Calculated properties

formula, space group, method, enthalpy of formation [eV atom⁻¹]
Pb2AgLiBr6, R3, DFT-r2SCAN, -1.17